Computed values

formula  space group  method  unscreened plasma energy of the conduction electrons [eV]  minimum Drude plasma frequency over polarization directions [eV]  opaque-surface solar absorptance α_sol [%]  luminous transmittance of a 10 nm thick film [%]  hyperbolic bandwidth [eV]  mean imaginary dielectric constant ε₂ due to interband transitions at wavelengths of 800 to 2500 nm
tetragonal TaCrPt6  P4/mmm, no. 123  r2SCAN  3.56  3.21  39  15  0.00  41